First-principles data

Calculations on KAs4O6I (P6/mmm) (at 300 K) with r²SCAN+rVV10 yield a median vg of heat-carrying phonons along the direction of lowest κ of 1.8 km/s and a median τ of heat-carrying phonons along the direction of lowest κ of 10 ps. With r²SCAN+rVV10, we obtain for ZrTe₃(001) on a ScAlO₃(100) substrate (remark: this method failed a lab check: work of separation) a work of separation of 0.47 J m-2. Calculations on a-Al₂O₃ covered by crystalline Mo, with 4.5 interfacial O atoms per nm² with r²SCAN (remark: a learned potential made the glass; this method failed its lab check) yield an effective workfunction Φ_eff of 4.705 eV. Calculations on Ba3Zn2Si4 (C2/m) with r²SCAN yield a colour parameter L* of 69, an a* (CIELAB colour) of -1, a color parameter b* of -1 and a C* value in CIELAB color space of 1.